* B<sub>2</sub>AlAs<sub>3</sub> (space group I-4m2): PET-OMAD-S (machine-learned potential) 298.15 K entropy 125.94 J/(mol K)
* hexagonal close-packed Os: DFT-PBEsol 298.15 K entropy 31.89 J/(mol K) [lab value: standard entropy 32.6 J/(mol K) (hcp, 298 K)]
* ZnCdSSe (space group P3m1): DFT-PBEsol 298.15 K entropy 149.04 J/(mol K)
* hexagonal Na3Sb (space group P63/mmc): DFT-PBEsol 298.15 K entropy 170.40 J/(mol K) [lab value: standard entropy 176.2 J/(mol K) (298 K)]
* MoZrC<sub>2</sub> (space group P-6m2): PET-OMAD-S (machine-learned potential) 298.15 K entropy 65.28 J/(mol K)
* O3-NaScO2 (space group R-3m): PET-OMAD-S (machine-learned potential) 298.15 K entropy 74.00 J/(mol K)
* D022 Pd<sub>3</sub>Nb: DFT-PBEsol 298.15 K entropy 135.52 J/(mol K)
* GaBNP (space group P3m1): DFT-PBEsol 298.15 K entropy 55.72 J/(mol K)
* layered RhLiO<sub>2</sub> (space group R-3m): PET-OMAD-S (machine-learned potential) 298.15 K entropy 69.92 J/(mol K)
* TaTiCN (space group P4/mmm): DFT-PBEsol 298.15 K entropy 72.56 J/(mol K)
* Ga<sub>2</sub>Ta (space group P6/mmm): DFT-PBEsol 298.15 K entropy 113.40 J/(mol K)
* Pt<sub>5</sub>Ca (space group P6/mmm): PET-OMAD-S (machine-learned potential) 298.15 K entropy 241.86 J/(mol K)